DFT results

formula	symmetry	functional	result	lab value
Nb3B2	P4/mbm	PBEsol+DMFT	Sommerfeld parameter γ 3.645 mJ/(mol K²)	-
γ-copper(I) iodide (CuI)	-	r2SCAN, harmonic, at constant volume	isochoric heat capacity at 298 K from r2SCAN harmonic lattice dynamics 48.8 J/(mol K)	heat capacity = 54.06 J/(mol K) (298.15 K)
SrMg14FeO16	Pmmm	r2SCAN+U	lattice vibrational entropy at 50 K 13 J/(mol K); lattice vibrational entropy at 100 K 77 J/(mol K); lattice vibrational entropy at 200 K 304 J/(mol K); lattice vibrational entropy at 298 K 522 J/(mol K); lattice vibrational entropy at 600 K 1008 J/(mol K); lattice vibrational entropy at 1000 K 1398 J/(mol K)	-
Y2HfS5	Pnma	r2SCAN	heat capacity at constant volume (50 K) 40.0 J/(mol K); heat capacity at constant volume (100 K) 104.8 J/(mol K); heat capacity at constant volume (200 K) 164.0 J/(mol K); heat capacity at constant volume (298 K) 181.6 J/(mol K); heat capacity at constant volume (600 K) 195.2 J/(mol K); heat capacity at constant volume (1000 K) 197.6 J/(mol K)	-
Y5Ti3N8	R-3m	PBEsol+DMFT	Sommerfeld parameter γ 13.68 mJ/(mol K²)	-
La2ScGa	P21/m	r2SCAN	distance to the convex hull 59 meV/atom; crystal binding energy relative to isolated atoms 4.03 eV atom⁻¹; electronic DOS g(E_F) 0.72 per eV per atom; unrenormalised electronic heat capacity coefficient 6.76 mJ/(mol K²); crystallographic density D_x 5.88 g/cm^3	-
AgPdF6	P-1	r2SCAN	lattice vibrational entropy at 50 K 23.2 J/(mol K); lattice vibrational entropy at 100 K 65.6 J/(mol K); lattice vibrational entropy at 200 K 144.8 J/(mol K); lattice vibrational entropy at 298 K 205.6 J/(mol K); lattice vibrational entropy at 600 K 332.0 J/(mol K); lattice vibrational entropy at 1000 K 430.4 J/(mol K)	-
Y4Fe3Ga16	P4/mmm	r2SCAN	distance to the convex hull 10 meV/atom; crystal binding energy relative to isolated atoms 3.74 eV atom⁻¹; electronic DOS g(E_F) 0.31 per eV per atom; unrenormalised electronic heat capacity coefficient 16.6 mJ/(mol K²); crystallographic density D_x 6.73 g/cm^3	-
ZrNb2WC4	C2/m	PBEsol+DMFT	Sommerfeld parameter γ 7.544 mJ/(mol K²)	-
La4CuSe3	P2/c	r2SCAN+rVV10	distance to the convex hull 49 meV/atom; crystal binding energy relative to isolated atoms 5.34 eV atom⁻¹; electronic DOS g(E_F) 0.73 per eV per atom; unrenormalised electronic heat capacity coefficient 13.76 mJ/(mol K²); crystallographic density D_x 6.32 g/cm^3	-
Rh4Pt	R-3m	PBEsol+DMFT	Sommerfeld parameter γ 18.080 mJ/(mol K²)	-
CaLa6Mg2	C2/m	r2SCAN	distance to the convex hull 22 meV/atom; crystal binding energy relative to isolated atoms 3.28 eV atom⁻¹; electronic DOS g(E_F) 0.88 per eV per atom; unrenormalised electronic heat capacity coefficient 18.72 mJ/(mol K²); crystallographic density D_x 4.79 g/cm^3	-